Computed values

compound  space group  case  theory  remark  electron effective mass [mₑ]
Cu4CdHgBr8  Amm2  -  GFN1-xTB (tight binding)  -  0.55
Na3Sb3O6(AsO4)2  P21/c, #14  -  DFT-r2SCAN  -  0.36
MgHg3S4  R3m, #160  -  TASK  -  0.12
Co3TeO6  C2/c  -  r²SCAN+U  -  0.41
AgHgBr3  Cmc21  -  r²SCAN+rVV10  -  0.38
Sr2LuCrO6  C2/m, #12  -  r²SCAN+U  -  1.50
CsAlS2  C2/c, #15  -2.25% uniaxial strain along [010], other dimensions held  DFT-r2SCAN  -  0.34
MgHgS2  Cm, #8  -  DFT-r2SCAN  -  0.20
SrAgTaS4  P21/m, #11  -  DFT-r2SCAN  -  1.33
α-MnSO4  -  +1.5% shear strain between [010] and [100]  DFT-PBEsol  -  1.73
YAuO2  P63/mmc, #194  -  DFT-PBEsol  -  0.43
scheelite-type BiAsO4  -  -  DFT-r2SCAN  -  0.60
C13H11Br2N2Sb  Cm  +1.6% biaxial strain in the (001) plane, other dimensions held  DFT-PBEsol  doubtful  3.62
Rh2O3  Pbca  -  DFT-r2SCAN  -  1.60
VPtO4  I41md, #109  -  TASK  not the ground state; doubtful  2.58
AgCrO3F  C2/m  -  r²SCAN+D3(BJ)  doubtful  2.68
CaOF  C2/m, #12  +3.6% biaxial strain in the (001) plane, other dimensions held  mBEEF  -  1.26
C18H15Cl2NO3  P-1, #2  -  r²SCAN+rVV10  -  3.10
CdTiTeO6  P312, #149  -  DFT-r2SCAN  -  0.52
SrPb5Te6  P-31m, #162  -  DFT-r2SCAN  -  0.19
C10H16N2O3Se4  C2/c, #15  -  SCAN+rVV10  -  4.87
K2PtO2  Immm, #71  -  DFT-r2SCAN  -  3.40
Ba2SiTeSe3  P21/m  -  GLLB-SC  -  0.63
K2NaGaSb2  Ibam, #72  -  r²SCAN+rVV10  -  0.88
PbGa2Cl2F6  P-3m1  -  r²SCAN+rVV10  -  0.84
GaAl2BN4  I-4, #82  -  DFT-PBEsol  -  0.47
C14H12N2O4  P-1  at 6 GPa  TASK  doubtful  4.11
Ca2CoPdO5  Cmc21, #36  -  r²SCAN+U  -  0.87
hollandite-type MnO2  -  -  DFT-PBEsol  not the ground state; doubtful  1.74
CsTiI2Cl  Cmcm  -  r²SCAN+U+rVV10  -  11.00
RbCa2GaO4  Cmcm, #63  -  DFT-r2SCAN  -  0.44
LaAuO  P4/nmm, #129  -  DFT-r2SCAN  -  0.28